{"formula": "BaNi5Sb2", "sg": "Immm, no. 71", "xc": "DFT-r2SCAN", "unit cell volume (Z = 2) [Å³]": 278.1}
{"formula": "Hf2AuAl2", "sg": "P4/mbm, no. 127", "xc": "DFT-r2SCAN", "volume of the unit cell [Å³]": 182.4, "number of atoms in the cell": 10}
{"formula": "SrTh3RuS3", "sg": "P4/mmm, no. 123", "xc": "r2SCAN+rVV10", "cell volume V (Z = 1) [Å³]": 195.3, "volume per atom [Å³]": 24.41}
{"formula": "LuCuSi", "sg": "P63/mmc, no. 194", "xc": "DFT-r2SCAN", "conventional cell volume [Å³]": 104.6, "number of atoms in the cell": 6}
{"formula": "Nd2Sb", "sg": "I4/mmm, no. 139", "xc": "r2SCAN+rVV10", "volume of the conventional unit cell [Å³]": 365.5, "number of formula units Z": 4}
{"formula": "Ti4Pd4Au3", "sg": "I4/mmm", "xc": "DFT-PBEsol", "unit cell volume (Z = 2) [Å³]": 344.0}
{"formula": "RuO2", "sg": "I41/amd, no. 141", "xc": "DFT-r2SCAN", "volume of the unit cell [Å³]": 143.7, "number of atoms in the cell": 12, "volume per atom [Å³]": 11.98}
{"formula": "TlGaCl4", "sg": "I-42m, no. 121", "xc": "r2SCAN+rVV10", "cell volume V [Å³]": 366.6, "number of formula units Z": 2}
{"formula": "Cu3PS4", "sg": "P-43m", "xc": "DFT-r2SCAN", "conventional cell volume (Z = 1) [Å³]": 137.3}
{"formula": "Hf3Zr3Ge2Si", "sg": "P-62m, no. 189", "xc": "BEEF-vdW", "unit cell volume [Å³]": 178.8, "number of atoms in the cell": 9}
{"formula": "SrCdF4", "sg": "P4/nmm, no. 129", "xc": "DFT-PBEsol", "unit-cell volume (Z = 2) [Å³]": 172.3, "volume per atom [Å³]": 14.36}
{"formula": "ZrNiSi", "sg": "P4/nmm, no. 129", "xc": "DFT-PBEsol", "volume of the unit cell [Å³]": 88.90, "number of formula units Z": 2}
{"formula": "CsMgI3", "sg": "P63/mmc", "xc": "DFT-PBEsol", "unit-cell volume [Å³]": 397.6, "number of formula units Z": 2}
{"formula": "RuRhCo2Al4", "sg": "I4/mmm, no. 139", "xc": "DFT-HSE06", "cell volume (16 atoms) [Å³]": 194.5}
{"formula": "BaTi5O11", "sg": "P21/c", "xc": "DFT-PBE", "cell volume [Å³]": 827.6, "number of atoms in the cell": 68}
{"formula": "Mg4RhAg", "sg": "P4/mmm", "xc": "DFT-r2SCAN", "unit-cell volume (Z = 1) [Å³]": 107.8}
{"formula": "CrCoGe", "sg": "P63/mmc, no. 194", "xc": "mBEEF", "remark": "doubtful", "cell volume [Å³]": 74.09, "number of formula units Z": 2, "volume per atom [Å³]": 12.35}
{"formula": "B5H9", "sg": "I4mm, no. 107", "xc": "rev-vdW-DF2", "remark": "doubtful", "conventional cell volume [Å³]": 251.1, "number of formula units Z": 2}
{"formula": "Ag2Ir2O5", "sg": "P21/c, no. 14", "xc": "DFT-r2SCAN", "volume of the conventional unit cell (Z = 4) [Å³]": 422.3}
{"formula": "TaV3CN", "sg": "Cm, no. 8", "xc": "DFT-r2SCAN", "unit cell volume [Å³]": 137.2, "number of formula units Z": 2}
{"formula": "Gd7InMo12O48", "sg": "Cm, no. 8", "xc": "DFT-r2SCAN", "unit cell volume [Å³]": 2327, "number of formula units Z": 2}
{"formula": "HfZr2Cu", "sg": "P4/mmm, no. 123", "xc": "r2SCAN+SOC", "unit cell volume (4 atoms) [Å³]": 79.80}
{"formula": "tarapacaite (K2CrO4)", "xc": "revTPSS", "unit-cell volume (28 atoms) [Å³]": 482.7}
{"formula": "CaZnSn", "sg": "P63/mmc, no. 194", "xc": "rev-vdW-DF2", "unit-cell volume (Z = 2) [Å³]": 145.0}